AgAlP2Se6 (#5) was studied in r2SCAN+rVV10, where its cell volume V (20 atoms) equals 471.2 Å³.

Within DFT (PBE), GeSiC2 (#186) is found to have a cell volume V of 91.36 Å³ and a number of formula units Z of 2.

Li7NbO6 (R3) was studied in r2SCAN meta-GGA, where its cell volume V (hexagonal axes) equals 383.9 Å³, its number of atoms in the cell equals 42 and its volume per atom equals 9.140 Å³.

ordered AlP0.25As0.25Sb0.5 (#121) was studied in r2SCAN meta-GGA, where its cell volume V (32 atoms) equals 810.8 Å³.

Tl2Al2SO3 (R-3m) was studied in DFT (PBE), where its cell volume V (hexagonal axes, 24 atoms) equals 486.3 Å³ and its volume per atom equals 20.26 Å³.

Ga2Se5 (#12) was studied in r2SCAN+rVV10, where its cell volume V (Z = 2) equals 348.2 Å³ and its volume per atom equals 24.87 Å³.

delafossite LaCuO2 (#166) was studied in DFT-LDA, where its cell volume V (hexagonal axes, 12 atoms) equals 207.3 Å³.

ScRuCuZn (#47) was studied in r2SCAN meta-GGA, where its cell volume V (4 atoms) equals 57.80 Å³.

CsRbS (P42/mmc) was studied in HSE06 hybrid DFT, where its cell volume V equals 255.8 Å³ and its number of atoms in the cell equals 6.

LaFeTeO6 (#149) was studied in HSE06 hybrid DFT, where its cell volume V equals 121.7 Å³, its number of formula units Z equals 1 and its volume per atom equals 13.52 Å³.

Within PBE+U, CsNi2F7 (#65) is found to have a cell volume V of 314.8 Å³ and a number of formula units Z of 2.

Na4(AsO4)(OH) (Pnma) was studied in r2SCAN+rVV10, where its cell volume V (44 atoms) equals 531.5 Å³ and its volume per atom equals 12.08 Å³.

C2H4N2S2 (P21/c) was studied in PET-MAD-S 1.6+D3(BJ) (machine-learned potential), where its cell volume V (20 atoms) equals 240.6 Å³.

CsTaTeO6 (#149) was studied in MACE-MPA-0 (machine-learned potential), where its cell volume V (9 atoms) equals 174.0 Å³.

Ba2MoO5 (I4mm) was studied in r2SCAN meta-GGA, where its cell volume V (Z = 2) equals 293.6 Å³.

Within MACE-MPA-0 (machine-learned potential), Mn3Co3Ga2 (#166) is found to have a cell volume V (hexagonal axes, Z = 3) of 298.6 Å³.

Sb2AlNAs2 (#164) was studied in PET-OMAD-S (machine-learned potential), where its cell volume V equals 112.1 Å³, its number of atoms in the cell equals 6 and its volume per atom equals 18.68 Å³.

Within PBE0-1/3, ordered Ba2Si0.5Ge0.5O4 (#31) is found to have a cell volume V of 458.0 Å³ and a number of atoms in the cell of 28.

Within DFT (PBEsol), Fe2InS2 (#139) is found to have a cell volume V of 164.3 Å³, a number of formula units Z of 2 and a volume per atom of 16.43 Å³.

ZrW2MoSi4 (#12) was studied in DFT (PBEsol), where its cell volume V (Z = 2) equals 246.8 Å³.

VO2F (Cc) was studied in r2SCAN meta-GGA, where its cell volume V equals 194.2 Å³ and its number of formula units Z equals 4.

Within r2SCAN meta-GGA, niningerite (MgS) is found to have a cell volume V of 141.0 Å³ and a number of atoms in the cell of 8.

PbVAsO6 (#149) was studied in SevenNet-0 (machine-learned potential), where its cell volume V (Z = 1) equals 120.7 Å³ and its volume per atom equals 13.41 Å³.

Within r2SCAN meta-GGA, Gd2Mn2C3 (C2/m) is found to have a cell volume V of 190.7 Å³ and a number of atoms in the cell of 14.